Calculated properties

Q: What does DFT (r2SCAN) give for CeTbEr₂N₄ (space group P2/m, no. 10)?
A: The unit cell volume is 118.2 Å³ and the number of formula units Z is 1.

Q: What does Stillinger-Weber (force field) give for Zn4S3Te (space group Cm)?
A: The volume of the unit cell is 355.2 Å³ and the number of formula units Z is 2.

Q: What does DFT-PBEsol give for Li₄IrO₄ (space group C2/m, no. 12) (remark: not the ground state)?
A: The unit cell volume (18 atoms) is 214.5 Å³.

Q: What does hybrid DFT (HSE06) give for Sm₃AgSiS₇ (space group P6₃, no. 173)?
A: The unit-cell volume is 512.9 Å³ and the number of formula units Z is 2.

Q: What does DFT (r2SCAN) give for SbAs (space group R3m, no. 160)?
A: The volume of the unit cell (hexagonal axes, 6 atoms) is 160.3 Å³ and the volume per atom is 26.72 Å³.

Task: estimate the GFN1-xTB (tight binding) result for GaB₅N₃P₃ (space group Amm2, no. 38).
Answer: volume of the conventional unit cell 337.8 Å³ and number of atoms in the cell 24

Q: What does r²SCAN+rVV10 give for Rb₄LiSc₂CuP₄ (space group I222, no. 23)?
A: The volume of the unit cell (24 atoms) is 619.4 Å³.

Q: What does DFT (r2SCAN) give for LaInGa2O6 (space group P-31m)?
A: The unit-cell volume is 136.4 Å³ and the number of atoms in the cell is 10.